Calculated properties

Tl2Si2O5 [Pbcn] by HSEsol → calculated band gap 2.9 eV